When monoclinic K3SiTe3 in C2/m, monoclinic is calculated with r2SCAN, the ρ is 3.32 g cm⁻³, the signed distance to the hull of all other phases (positive above) is -84 meV atom⁻¹ and the cohesive energy (E_coh) is 2.99 eV atom⁻¹. Measurements on it find a density of 3.37 g/cm³ (monoclinic, calculated from X-ray cell).